When Cs$_2$Te$_4$O$_9$ (I$\bar{4}$2d) is calculated with r²SCAN, the unit cell volume is 2405 Å³ and the number of formula units Z is 8.

When LaAuAl (Imm2) is calculated with PET-MAD-S 1.6 (machine-learned potential), the conventional cell volume (12 atoms) is 288.2 Å³.

When Ta$_5$V$_3$Mo$_4$Os$_4$ (P$\bar{4}$3m) is calculated with r²SCAN, the unit-cell volume (Z = 1) is 247.0 Å³.

We ran PBEsol on CsBrI$_2$ (R$\bar{3}$m) and found that its cell volume (hexagonal axes) is 517.0 Å³ and its number of formula units Z is 3.

When YMnIr$_2$Al (I$\bar{4}$m2) is calculated with MACE-MPA-0 (machine-learned potential) (remark: not the ground state), the cell volume V (Z = 2) is 179.6 Å³ and the volume per atom is 17.96 Å³.

When NaCaLaBr6 (P312) is calculated with AM05, the unit cell volume is 297.2 Å³ and the number of atoms in the cell is 9.

When scheelite-type AgTcO$_4$ is calculated with SevenNet-0 (machine-learned potential), the cell volume (24 atoms) is 351.3 Å³.

When Rb$_2$LaYO$_4$ (P2/m) is calculated with r²SCAN, the unit cell volume is 147.3 Å³, the number of formula units Z is 1 and the volume per atom is 18.42 Å³.